Computed values

Y2ScNi (Pnma); r2SCAN; conventional cell volume: 391.0 Å³; number of formula units Z: 4; volume per atom: 24.44 Å³